DFT results

HSEsol gives In18GeSb6S35 (space group Pm) a ρ_calc of 4.87 g/cm3.
DFT-PBEsol predicts that ZnMnF6 (space group P312) has a ρ_calc of 4.338 g/cm3, an average nearest-neighbor distance ⟨dNN⟩ of 1.845 Å, a cell length a of 4.794 Å, a cell parameter along the c axis of 4.506 Å and an average distance from the Zn site to its 6 nearest neighbors of 2.032 Å.
r²SCAN+rVV10 predicts that amorphous Si52B30Ca10La8 oxide (remark: a learned potential made the glass) has a volumetric mass density of 2.671 g/cm3, an E of 54.3 GPa, a mean cation coordination number of 4.14, a mean bond distance of 1.799 Å and an energy of formation of -2.96 eV per atom.
r²SCAN+rVV10 predicts that Rb2Sn2O3 (space group I2_13) has a ρ_calc of 4.81 g/cm3, a decomposition energy ΔEd (compound minus competing phases) of -54 meV per atom and a crystal binding energy relative to isolated atoms of 4.07 eV per atom.